Computed values

Task: estimate the PBEsol result for Li2AgSb [F-43m].
Answer: conventional cell volume (16 atoms) 280.4 Å³

Q: What does optPBE-vdW give for HfSc₂Cu₃Al₆ [C2/m]?
A: The cell volume is 395.6 Å³ and the number of atoms in the cell is 24.

Task: estimate the r2SCAN+U result for CaCoF₆ [R3̄].
Answer: unit cell volume (hexagonal axes) 314.4 Å³ and number of formula units Z 3

Q: What does HSE06 give for Gd₂CF₂ [P3̄m1]?
A: The cell volume (5 atoms) is 77.80 Å³.

Q: What does PBEsol give for Cu₃In₂Ge [Amm2]?
A: The unit cell volume (Z = 2) is 194.5 Å³.

Q: What does PBE give for V₂O₅ [I4₁]?
A: The conventional cell volume (Z = 4) is 704.8 Å³ and the volume per atom is 25.17 Å³.

Q: What does PET-OMat-S (machine-learned potential) give for Cs2Se3 [Cmc21]?
A: The unit-cell volume (20 atoms) is 818.6 Å³ and the volume per atom is 40.93 Å³.

Q: What does MACE-MPA-0 (machine-learned potential) give for ZnAl₂O₄ spinel?
A: The cell volume V is 547.0 Å³, the number of formula units Z is 8 and the volume per atom is 9.768 Å³.

Q: What does PBEsol give for Cu₂In₄AsPSe₄ [C222]?
A: The unit cell volume is 598.1 Å³, the number of formula units Z is 2 and the volume per atom is 24.92 Å³.

Task: estimate the r2SCAN result for NaCu₂VO₄ [C2/c].
Answer: volume of the unit cell 416.6 Å³ and number of formula units Z 4

Task: estimate the r2SCAN+rVV10 result for Zn₂AsN₃ [Cmc2₁].
Answer: unit cell volume 273.4 Å³ and number of atoms in the cell 24

Q: What does HSE06+D3 give for ScOI [R3̄m]?
A: The unit cell volume (hexagonal axes) is 348.5 Å³ and the number of formula units Z is 6.

Q: What does r2SCAN+U give for KMnO₃ [P4mm]?
A: The unit cell volume (5 atoms) is 67.35 Å³.

Task: estimate the r2SCAN result for Co₃Ni₁₂Ga [P4/mmm].
Answer: cell volume V 171.8 Å³, number of atoms in the cell 16 and volume per atom 10.74 Å³

Task: estimate the PET-OMat-S (machine-learned potential) result for Ag₄CuAuNb₂Te₈ [I4̄m2].
Answer: unit cell volume (32 atoms) 1026 Å³

Q: What does r2SCAN+rVV10 give for C₂₁H₁₂Cl₂N₂O₃ [P1̄]?
A: The unit cell volume (80 atoms) is 835.2 Å³.

Q: What does r2SCAN+rVV10 give for BaMgI₄ [I4̄]?
A: The conventional cell volume is 506.2 Å³ and the number of atoms in the cell is 12.

Q: What does r2SCAN give for Cs₂AgF₃ [Immm]?
A: The unit-cell volume (Z = 2) is 267.1 Å³.

Q: What does PBEsol give for ordered Mg₀.₅Zn₀.₅Se [R3̄m]?
A: The unit cell volume (hexagonal axes, 12 atoms) is 236.1 Å³.

Q: What does r2SCAN+rVV10 give for BaSrMg4 [P63mc]?
A: The volume of the unit cell is 386.0 Å³ and the number of formula units Z is 2.

Task: estimate the r2SCAN+rVV10 result for Ni₂Cu₃Bi₃ [P3̄].
Answer: conventional cell volume 1430 Å³, number of atoms in the cell 72 and volume per atom 19.86 Å³

Q: What does r2SCAN+U give for LiV₂O₅ [Cmc2₁]?
A: The cell volume V is 400.3 Å³ and the number of atoms in the cell is 32.

Q: What does rVV10 give for Sb₃GaSe₂S₂Te₂ [Cm]?
A: The conventional cell volume (20 atoms) is 574.0 Å³.

Q: What does PET-OMat-S+D3(BJ) (machine-learned potential) give for AgCuAl₂Te₄ [I4̄2m]?
A: The unit-cell volume is 454.0 Å³ and the number of atoms in the cell is 16.

Q: What does PBEsol+D3(BJ) give for TlAlPAs [R3m]?
A: The volume of the conventional unit cell (hexagonal axes) is 289.2 Å³ and the number of formula units Z is 3.

Task: estimate the r2SCAN+rVV10 result for SrNiIn [Pnma].
Answer: unit cell volume 273.4 Å³, number of formula units Z 4 and volume per atom 22.78 Å³

Task: estimate the TPSS result for CsClF [I4/mmm].
Answer: volume of the conventional unit cell (12 atoms) 365.2 Å³

Q: What does PET-OMat-S (machine-learned potential) give for C54 NbSi₂ [Fddd]?
A: The unit cell volume is 355.9 Å³, the number of formula units Z is 8 and the volume per atom is 14.83 Å³.

Q: What does r2SCAN give for SrP6 [Pm-3m]?
A: The unit cell volume is 197.1 Å³ and the number of atoms in the cell is 7.

Task: estimate the PET-OMat-S (machine-learned potential) result for Rb₄AuI₂Cl [P1̄].
Answer: cell volume V (16 atoms) 755.8 Å³

Task: estimate the PBEsol result for Mg2AuAl3 [R-3m].
Answer: unit cell volume (hexagonal axes, Z = 3) 322.8 Å³ and volume per atom 17.93 Å³

Q: What does PET-MAD-S 1.6 (machine-learned potential) give for ordered Cd₀.₅Zn₀.₅Se [P3m1]?
A: The volume of the conventional unit cell is 102.8 Å³ and the number of atoms in the cell is 4.